Simulation summary

Crystal, Space group, Functional, Result
WN, P63/mmc, optB88-vdW, unit cell volume (Z = 2) 40.98 Å³
intermetallic Co2NiAl2, "R3m, no. 160", r²SCAN, unit cell volume (hexagonal axes) 174.6 Å³; number of atoms in the cell 15